First-principles data

orthorhombic Ce3NbO4S3 (space group Pbam) by HSE06 -> calculated E_gap 2.76 eV
HT-clinoenstatite MgSiO3 by r²SCAN -> thermal expansion contribution to the band gap temperature coefficient at room temperature -0.08 meV/K, implicit (lattice dilation) part of the zero-point bandgap correction -44 meV, implicit (lattice dilation) shift of E_g at room temperature from its static-lattice value -54 meV
rhombohedral InGa4P4As (space group R3m), (11-20) facet, 3.9 Å film by HSE06 -> average nearest-neighbour interatomic distance 2.326 Å, vertical distance between the film's topmost and bottommost nuclei 2.680 Å, minimum interatomic distance 2.286 Å
CuHg2BS4 (space group I-4), +1.5% uniaxial strain along [100] by GGA-PBEsol -> min. optical phonon freq. at Γ (imag. as negative) 33.86 cm⁻¹
cubic Sc2O3 (space group Ia-3), Ga_i diffusion, bixbyite, triply positive by r²SCAN -> three-dimensional migration energy 1.48 eV
zinc-blende ZnSe, Al–In complex (Al_Zn–In_Zn) by HSE06 -> pair binding energy (Fermi energy at the valence band edge, energy released on pairing) -0.38 eV, pair binding energy (Fermi energy at mid-gap, energy released on pairing) -0.38 eV, pair binding energy (Fermi energy at the conduction band edge, energy released on pairing) 0.07 eV, pair binding energy (neutral pair from neutral constituents, energy released on pairing) 0.07 eV
hieratite (K2SiF6), (331) facet, 2 F termination above KF, from the bulk band edges by HSE06 -> surface ionization potential (IP) 10.10 eV
cubic ZrRhSb (space group F-43m), vacant Zr site (Va_Zr), in the growth that favours it most by r2SCAN with HSE06 band edges -> formation energy (charge -1, Fermi level at VBM) 3.10 eV, formation energy (charge -2, Fermi level at VBM) 3.71 eV, formation energy (charge -3, Fermi level at VBM) 4.41 eV, formation energy (charge -4, Fermi level at VBM) 5.20 eV
orthorhombic Sr2MgIr2 (space group Immm) by r²SCAN -> B_0 69 GPa
tetragonal BaSe3 (space group P-421m), substitutional P on the Se site (P_Se), site 2c at 0 0.5 0.17 by DD-RSH-CAM -> (+1/0) defect level above the top of the valence band 0.32 eV, (+1/0) defect level below the bottom of the conduction band 1.83 eV, (0/-1) defect level above the top of the valence band 1.13 eV, (0/-1) defect level below the bottom of the conduction band 1.02 eV
triclinic Fe11O12 (space group P-1) by r2SCAN+U and HSE06 -> ε_inf 5.72, ionic permittivity 12.0, refractive index (RI) 2.39, double refraction 0.244, electronic zero-frequency reflectivity R(0) 0.168, electronic polarizability α_e 34.7 Å³ per formula unit
V2O3 (space group C2/c) by r2SCAN+U -> calculated density 4.91 g/cm3, energy above the lowest-energy combination of other phases -47 meV/atom; vs experiment: V2O3 (corundum, R-3c): density = 4.843 g/cm³
monoclinic Ba5Nb2O9(O2) (space group C2/c), holes by HSE06 + SOC -> S at carrier concentration 1e+18 cm⁻³ and T = 300 K 657 μV K⁻¹, S at carrier concentration 1e+19 cm⁻³ and T = 300 K 459 μV K⁻¹, S at carrier concentration 1e+20 cm⁻³ and T = 300 K 261 μV K⁻¹, S at carrier concentration 1e+21 cm⁻³ and T = 300 K 71 μV K⁻¹
triclinic NpHCl6 (space group P-1) by r2SCAN+rVV10 -> heat of formation -1.52 eV per atom
triclinic K4Eu2UGe4O16 (space group P-1) by r²SCAN -> elastic shear modulus 33.9 GPa, E-modulus 86.9 GPa, Poisson ratio 0.28, calculated density 4.67 g/cm3, bulk modulus of elasticity 65.0 GPa, Ranganathan–Ostoja-Starzewski anisotropy index 0.26
hexagonal Ca3(BO3)As (space group P63/mmc) by r²SCAN -> specific heat c_v at 298 K 0.600 J/(g K)